Calculated properties

| Crystal | Space group | Case | Functional | Remark | Result |
|---|---|---|---|---|---|
| YbI2 | P-3m1 | holes | HSE06+SOC | The holes are so heavy that they may hop rather than move in bands, which the calculation assumes | Seebeck coefficient (1e+18 cm⁻³ doping, 900 K) 933 μV/K; Seebeck coefficient (1e+19 cm⁻³ doping, 900 K) 735 μV/K; Seebeck coefficient (1e+20 cm⁻³ doping, 900 K) 536 μV/K; Seebeck coefficient (1e+21 cm⁻³ doping, 900 K) 337 μV/K |
| cadmium zinc telluride (Cd3ZnTe4) | P-43m, #215 | hole-type charge carriers | r2SCAN+SOC | - | Seebeck coefficient (1e+18 cm⁻³ doping, 900 K) 623 μV/K; Seebeck coefficient (1e+19 cm⁻³ doping, 900 K) 430 μV/K; Seebeck coefficient (1e+20 cm⁻³ doping, 900 K) 239 μV/K; Seebeck coefficient (1e+21 cm⁻³ doping, 900 K) 95 μV/K |
| BaAg2O4 | I41/a | electrons | HSE06+SOC | The electrons are so heavy that they may hop rather than move in bands, which the calculation assumes | Seebeck coefficient (1e+18 cm⁻³ doping, 900 K) -843 μV/K; Seebeck coefficient (1e+19 cm⁻³ doping, 900 K) -645 μV/K; Seebeck coefficient (1e+20 cm⁻³ doping, 900 K) -446 μV/K; Seebeck coefficient (1e+21 cm⁻³ doping, 900 K) -248 μV/K |
| caesium uranate | I4/mmm, #139 | conduction-band electrons | HSE06+SOC | - | Seebeck coefficient (1e+18 cm⁻³ doping, 900 K) -741 μV/K; Seebeck coefficient (1e+19 cm⁻³ doping, 900 K) -542 μV/K; Seebeck coefficient (1e+20 cm⁻³ doping, 900 K) -346 μV/K; Seebeck coefficient (1e+21 cm⁻³ doping, 900 K) -165 μV/K |
| natisite-type TiNa2GeO5 | - | hole-type charge carriers | HSE06+SOC | - | Seebeck coefficient (1e+18 cm⁻³ doping, 900 K) 770 μV/K; Seebeck coefficient (1e+19 cm⁻³ doping, 900 K) 571 μV/K; Seebeck coefficient (1e+20 cm⁻³ doping, 900 K) 373 μV/K; Seebeck coefficient (1e+21 cm⁻³ doping, 900 K) 174 μV/K |
| PdSi3P2 | P1, #1 | conduction-band electrons | r2SCAN+SOC | The undoped crystal's own electrons and holes change the coefficient by 10 μV/K or more up to 10¹⁸ per cm³ at 300 K, up to 10¹⁹ at 600 K and up to 10²⁰ at 900 K, and the second set's often at heavier doping and lower temperature too. Those values hang on the gap, and on giving electrons and holes the same relaxation time. r2SCAN usually makes a gap too narrow. HSE06 gives these bands a gap of 0.35 eV | Seebeck coefficient (1e+18 cm⁻³ doping, 900 K) -30 μV/K; Seebeck coefficient (1e+19 cm⁻³ doping, 900 K) -61 μV/K; Seebeck coefficient (1e+20 cm⁻³ doping, 900 K) -145 μV/K; Seebeck coefficient (1e+21 cm⁻³ doping, 900 K) -84 μV/K |
| double perovskite TaLa2LiO6 | - | conduction-band electrons | r2SCAN+SOC | - | Seebeck coefficient (1e+18 cm⁻³ doping, 900 K) -787 μV/K; Seebeck coefficient (1e+19 cm⁻³ doping, 900 K) -588 μV/K; Seebeck coefficient (1e+20 cm⁻³ doping, 900 K) -390 μV/K; Seebeck coefficient (1e+21 cm⁻³ doping, 900 K) -193 μV/K |
| KNOF2 | Pnma, #62 | conduction-band electrons | HSE06+SOC | The electrons are so heavy that they may hop rather than move in bands, which the calculation assumes | Seebeck coefficient (1e+18 cm⁻³ doping, 900 K) -841 μV/K; Seebeck coefficient (1e+19 cm⁻³ doping, 900 K) -642 μV/K; Seebeck coefficient (1e+20 cm⁻³ doping, 900 K) -444 μV/K; Seebeck coefficient (1e+21 cm⁻³ doping, 900 K) -245 μV/K |
| magnesium zinc selenide (MgZnSe2) | Pmn21, #31 | conduction-band electrons | HSE06+SOC | - | Seebeck coefficient (1e+18 cm⁻³ doping, 900 K) -416 μV/K; Seebeck coefficient (1e+19 cm⁻³ doping, 900 K) -225 μV/K; Seebeck coefficient (1e+20 cm⁻³ doping, 900 K) -79 μV/K |
| CsHSi2O5 | Pnma, #62 | hole-type charge carriers | HSE06+SOC | The holes are so heavy that they may hop rather than move in bands, which the calculation assumes | Seebeck coefficient (1e+18 cm⁻³ doping, 900 K) 836 μV/K; Seebeck coefficient (1e+19 cm⁻³ doping, 900 K) 637 μV/K; Seebeck coefficient (1e+20 cm⁻³ doping, 900 K) 439 μV/K; Seebeck coefficient (1e+21 cm⁻³ doping, 900 K) 241 μV/K |
| bismuth gallium oxide (BiGaO3) | Pcca, #54 | hole-type charge carriers | HSE06+SOC | - | Seebeck coefficient (1e+18 cm⁻³ doping, 900 K) 780 μV/K; Seebeck coefficient (1e+19 cm⁻³ doping, 900 K) 581 μV/K; Seebeck coefficient (1e+20 cm⁻³ doping, 900 K) 384 μV/K; Seebeck coefficient (1e+21 cm⁻³ doping, 900 K) 192 μV/K |
| scandium carbodiimide | C2/m, #12 | conduction-band electrons | r2SCAN+SOC | - | Seebeck coefficient (1e+18 cm⁻³ doping, 900 K) -698 μV/K; Seebeck coefficient (1e+19 cm⁻³ doping, 900 K) -500 μV/K; Seebeck coefficient (1e+20 cm⁻³ doping, 900 K) -302 μV/K; Seebeck coefficient (1e+21 cm⁻³ doping, 900 K) -109 μV/K |
| strontium hafnium oxide (Sr6HfO8) | Fm-3m, #225 | conduction-band electrons | HSE06+SOC | - | Seebeck coefficient (1e+18 cm⁻³ doping, 900 K) -570 μV/K; Seebeck coefficient (1e+19 cm⁻³ doping, 900 K) -374 μV/K; Seebeck coefficient (1e+20 cm⁻³ doping, 900 K) -201 μV/K; Seebeck coefficient (1e+21 cm⁻³ doping, 900 K) -114 μV/K |
| calcium bismuth oxide (CaBiO3) | P21/c, #14 | hole-type charge carriers | r2SCAN+SOC | The undoped crystal's own electrons and holes change the coefficient by 10 μV/K or more up to 10¹⁹ per cm³ at 900 K, and the second set's often at heavier doping and lower temperature too. Those values hang on the gap, and on giving electrons and holes the same relaxation time. r2SCAN usually makes a gap too narrow. HSE06 gives these bands a gap of 1.44 eV | Seebeck coefficient (1e+18 cm⁻³ doping, 900 K) 198 μV/K; Seebeck coefficient (1e+19 cm⁻³ doping, 900 K) 521 μV/K; Seebeck coefficient (1e+20 cm⁻³ doping, 900 K) 338 μV/K; Seebeck coefficient (1e+21 cm⁻³ doping, 900 K) 144 μV/K |
| kalicinite (potassium acid carbonate) | - | conduction-band electrons | r2SCAN+SOC | - | Seebeck coefficient (1e+18 cm⁻³ doping, 900 K) -662 μV/K; Seebeck coefficient (1e+19 cm⁻³ doping, 900 K) -464 μV/K; Seebeck coefficient (1e+20 cm⁻³ doping, 900 K) -273 μV/K; Seebeck coefficient (1e+21 cm⁻³ doping, 900 K) -130 μV/K |
| HgGeTe | P3m1, #156 | hole-type charge carriers | r2SCAN+SOC | The undoped crystal's own electrons and holes change the coefficient by 10 μV/K or more up to 10²¹ per cm³ at 300 K, up to 10²¹ at 600 K and up to 10²¹ at 900 K, and the second set's often at heavier doping and lower temperature too. Those values, of which some even have their sign reversed, hang on the overlap, and on giving electrons and holes the same relaxation time. r2SCAN can close a real gap. HSE06 gives these bands no gap | Seebeck coefficient (1e+18 cm⁻³ doping, 900 K) -15 μV/K; Seebeck coefficient (1e+19 cm⁻³ doping, 900 K) -14 μV/K; Seebeck coefficient (1e+20 cm⁻³ doping, 900 K) -14 μV/K; Seebeck coefficient (1e+21 cm⁻³ doping, 900 K) -11 μV/K |
| Bi4Te3Se3 | R3m | electrons | HSE06+SOC | - | Seebeck coefficient (1e+20 cm⁻³ doping, 900 K) -119 μV/K |
| As2Se3 | R-3m | holes | HSE06+SOC | - | Seebeck coefficient (1e+18 cm⁻³ doping, 900 K) 169 μV/K; Seebeck coefficient (1e+19 cm⁻³ doping, 900 K) 490 μV/K; Seebeck coefficient (1e+20 cm⁻³ doping, 900 K) 313 μV/K; Seebeck coefficient (1e+21 cm⁻³ doping, 900 K) 134 μV/K |
| ullmannite-type IrSbSe | - | conduction-band electrons | HSE06+SOC | - | Seebeck coefficient (1e+18 cm⁻³ doping, 900 K) -805 μV/K; Seebeck coefficient (1e+19 cm⁻³ doping, 900 K) -607 μV/K; Seebeck coefficient (1e+20 cm⁻³ doping, 900 K) -409 μV/K; Seebeck coefficient (1e+21 cm⁻³ doping, 900 K) -215 μV/K |
| zirconium tin fluoride (ZrSnF6) | P2/c, #13 | conduction-band electrons | HSE06+SOC | - | Seebeck coefficient (1e+18 cm⁻³ doping, 900 K) -719 μV/K; Seebeck coefficient (1e+19 cm⁻³ doping, 900 K) -521 μV/K; Seebeck coefficient (1e+20 cm⁻³ doping, 900 K) -324 μV/K; Seebeck coefficient (1e+21 cm⁻³ doping, 900 K) -133 μV/K |
| GePO4F | Pnma, #62 | conduction-band electrons | HSE06+SOC | - | Seebeck coefficient (1e+18 cm⁻³ doping, 900 K) -550 μV/K; Seebeck coefficient (1e+19 cm⁻³ doping, 900 K) -353 μV/K; Seebeck coefficient (1e+20 cm⁻³ doping, 900 K) -169 μV/K |
| orthorhombic CaTiO3 | Pnma | electrons | HSE06+SOC | - | Seebeck coefficient (1e+18 cm⁻³ doping, 900 K) -773 μV/K; Seebeck coefficient (1e+19 cm⁻³ doping, 900 K) -575 μV/K; Seebeck coefficient (1e+20 cm⁻³ doping, 900 K) -378 μV/K; Seebeck coefficient (1e+21 cm⁻³ doping, 900 K) -188 μV/K |
| lithium lanthanum silicide (Li2La2Si3) | Cmcm, #63 | hole-type charge carriers | r2SCAN+SOC | The undoped crystal's own electrons and holes change the coefficient by 10 μV/K or more up to 10²⁰ per cm³ at 300 K, up to 10²¹ at 600 K and up to 10²¹ at 900 K, and the second set's often at heavier doping and lower temperature too. Those values, of which some even have their sign reversed, hang on the overlap, and on giving electrons and holes the same relaxation time. r2SCAN can close a real gap. HSE06 gives these bands no gap | Seebeck coefficient (1e+18 cm⁻³ doping, 900 K) -12 μV/K; Seebeck coefficient (1e+19 cm⁻³ doping, 900 K) -12 μV/K; Seebeck coefficient (1e+20 cm⁻³ doping, 900 K) -8 μV/K; Seebeck coefficient (1e+21 cm⁻³ doping, 900 K) 22 μV/K |
| Hf2TiNi2Pd2As4 | Pm | electrons | r2SCAN+SOC | The undoped crystal's own electrons and holes change the coefficient by 10 μV/K or more up to 10²⁰ per cm³ at 300 K, up to 10²¹ at 600 K and up to 10²¹ at 900 K, and the second set's often at heavier doping and lower temperature too. Those values hang on the overlap, and on giving electrons and holes the same relaxation time. r2SCAN can close a real gap. HSE06 gives these bands no gap | Seebeck coefficient (1e+18 cm⁻³ doping, 900 K) -3 μV/K; Seebeck coefficient (1e+19 cm⁻³ doping, 900 K) -4 μV/K; Seebeck coefficient (1e+20 cm⁻³ doping, 900 K) -9 μV/K; Seebeck coefficient (1e+21 cm⁻³ doping, 900 K) -53 μV/K |
| AlAgGeTe4 | I-4, #82 | conduction-band electrons | r2SCAN+SOC | The undoped crystal's own electrons and holes change the coefficient by 10 μV/K or more up to 10¹⁸ per cm³ at 600 K and up to 10¹⁹ at 900 K, and the second set's often at heavier doping and lower temperature too. Those values hang on the gap, and on giving electrons and holes the same relaxation time. r2SCAN usually makes a gap too narrow. HSE06 gives these bands a gap of 0.88 eV | Seebeck coefficient (1e+18 cm⁻³ doping, 900 K) -121 μV/K; Seebeck coefficient (1e+19 cm⁻³ doping, 900 K) -304 μV/K; Seebeck coefficient (1e+20 cm⁻³ doping, 900 K) -165 μV/K; Seebeck coefficient (1e+21 cm⁻³ doping, 900 K) -82 μV/K |
| La2Ti2SiO9 | C2/m | holes | r2SCAN+SOC | - | Seebeck coefficient (1e+18 cm⁻³ doping, 900 K) 824 μV/K; Seebeck coefficient (1e+19 cm⁻³ doping, 900 K) 626 μV/K; Seebeck coefficient (1e+20 cm⁻³ doping, 900 K) 428 μV/K; Seebeck coefficient (1e+21 cm⁻³ doping, 900 K) 233 μV/K |
| MgCd7O8 | P3m1 | electrons | HSE06+SOC | - | Seebeck coefficient (1e+18 cm⁻³ doping, 900 K) -441 μV/K; Seebeck coefficient (1e+19 cm⁻³ doping, 900 K) -249 μV/K; Seebeck coefficient (1e+20 cm⁻³ doping, 900 K) -95 μV/K |
| K3BaCu7S6 | C2/m | holes | HSE06+SOC | - | Seebeck coefficient (1e+18 cm⁻³ doping, 900 K) 633 μV/K; Seebeck coefficient (1e+19 cm⁻³ doping, 900 K) 494 μV/K; Seebeck coefficient (1e+20 cm⁻³ doping, 900 K) 298 μV/K; Seebeck coefficient (1e+21 cm⁻³ doping, 900 K) 116 μV/K |
| thorium rhenium boride (ThReB4) | Cmmm, #65 | conduction-band electrons | r2SCAN+SOC | The undoped crystal's own electrons and holes change the coefficient by 10 μV/K or more up to 10²¹ per cm³ at 300 K, up to 10²¹ at 600 K and up to 10²¹ at 900 K, and the second set's often at heavier doping and lower temperature too. Those values hang on the overlap, and on giving electrons and holes the same relaxation time. r2SCAN can close a real gap. HSE06 gives these bands no gap | Seebeck coefficient (1e+18 cm⁻³ doping, 900 K) -13 μV/K; Seebeck coefficient (1e+19 cm⁻³ doping, 900 K) -13 μV/K; Seebeck coefficient (1e+20 cm⁻³ doping, 900 K) -13 μV/K; Seebeck coefficient (1e+21 cm⁻³ doping, 900 K) -11 μV/K |
| alpha-calcium pentafluoroaluminate | - | conduction-band electrons | HSE06+SOC | - | Seebeck coefficient (1e+18 cm⁻³ doping, 900 K) -564 μV/K; Seebeck coefficient (1e+19 cm⁻³ doping, 900 K) -367 μV/K; Seebeck coefficient (1e+20 cm⁻³ doping, 900 K) -180 μV/K |
| scandium iridium silicide (ScIr3Si7) | R-3c, #167 | hole-type charge carriers | HSE06+SOC | - | Seebeck coefficient (1e+18 cm⁻³ doping, 900 K) -19 μV/K; Seebeck coefficient (1e+19 cm⁻³ doping, 900 K) -10 μV/K; Seebeck coefficient (1e+20 cm⁻³ doping, 900 K) 57 μV/K |
| strontium titanium oxide (Sr3TiO5) | I4/mcm, #140 | conduction-band electrons | r2SCAN+SOC | - | Seebeck coefficient (1e+18 cm⁻³ doping, 900 K) -755 μV/K; Seebeck coefficient (1e+19 cm⁻³ doping, 900 K) -557 μV/K; Seebeck coefficient (1e+20 cm⁻³ doping, 900 K) -360 μV/K; Seebeck coefficient (1e+21 cm⁻³ doping, 900 K) -172 μV/K |